DFT results

MnAgK₃Cl₆ (R3̄c, no. 167) was studied in r²SCAN+U+rVV10, where its Curie Weiss temperature equals -2.3 K.
Within DFT-r2SCAN, Sn₄Pd₃La₂Ge (P4̄m2, no. 115) is found to have a states at the Fermi level per eV per atom of its element (La 5d) of 0.62, a states at the Fermi level per eV per atom of its element (La 4f) of 0.12, a states at the Fermi level per eV per atom of its element (Pd 4d) of 0.24, a states at the Fermi level per eV per atom of its element (Sn 5s) of 0.071, a states at the Fermi level per eV per atom of its element (Sn 5p) of 0.38 and a states at the Fermi level per eV per atom of its element (Ge 4s) of 0.064.